First-principles data

Zn10PdNi (space group Imm2), +2.25% uniaxial strain along [010], other dimensions held by PBEsol+DMFT => Sommerfeld parameter γ 8.81 mJ/(mol K²)
ZnCuNiRh (1 1 0) (space group F-43m), 6.1 Å film by PBEsol+DMFT => Sommerfeld parameter γ 31.552 mJ/(mol K²)
CrCa2P3 (space group P-1), -1% biaxial strain in the (001) plane by PBEsol+DMFT => Sommerfeld parameter γ 7.734 mJ/(mol K²)
A15 V3Si by PBEsol+DMFT => Sommerfeld parameter γ 24.824 mJ/(mol K²) [measured: Sommerfeld coefficient 52.8 mJ/(mol K²) (A15)]
ZrTiMn4 (space group F-43m) by PBEsol+DMFT => Sommerfeld parameter γ 48.750 mJ/(mol K²)
AlAg2Ti (space group Fm-3m) by PBEsol+DMFT => Sommerfeld parameter γ 6.068 mJ/(mol K²)
IrCo2Nb (space group Fm-3m) by PBEsol+DMFT => Sommerfeld parameter γ 129.28 mJ/(mol K²)
Au3TiMg2 (1 1 0) (space group P4/mmm), 4.5 Å film by PBEsol+DMFT => Sommerfeld parameter γ 18.450 mJ/(mol K²)